BrIOY2 (space group C2/m) by r2SCAN+D3(BJ) => volume of the conventional unit cell 548.5 Å³, number of formula units Z 4
MnNiO6Te (space group P-421m) by r2SCAN+U => volume of the conventional unit cell (Z = 2) 186.7 Å³
Co3FeIrTh (space group P-6m2) by r2SCAN => volume of the conventional unit cell 92.40 Å³, number of formula units Z 1
GePt2 (space group Pnma) by PBEsol => volume of the conventional unit cell 183.1 Å³, number of atoms in the cell 12
NaSbSr (space group F-43m) by r2SCAN+rVV10 => volume of the conventional unit cell (Z = 4) 439.1 Å³
La3Nb2N6 (space group I4/mmm) by r2SCAN => volume of the conventional unit cell 334.8 Å³, number of formula units Z 2, volume per atom 15.22 Å³
SnSi7C8 (space group R3m) by PBEsol => volume of the conventional unit cell (hexagonal axes, 48 atoms) 528.2 Å³
O9Sr3Ti2Zr (space group P-3m1) by SevenNet-l3i5 (machine-learned potential) => volume of the conventional unit cell 196.1 Å³, number of atoms in the cell 15